NbW2C3 (space group P-6m2) by r2SCAN with the coupling to phonons → γ (r2SCAN) 5.83 mJ/(mol K²)
trigonal scandium titanium nitride (ScTi2N3) (space group #164) by r2SCAN with the coupling to phonons → γ (r2SCAN) 6.97 mJ/(mol K²)
HoNiGe3 (space group Cmmm) by r2SCAN with the coupling to phonons → γ (r2SCAN) 4.05 mJ/(mol K²)